DFT results

Crystal, Space group, Functional, Volume of the unit cell (8 atoms) [Å³]
InGaPSb, Pmm2, r2SCAN+D4, 214.4